Laboratory data

In the laboratory, TmMo6S8 (rhombohedral, R-3, Z = 3, hexagonal axes) shows a unit cell volume of 803.2 Å³.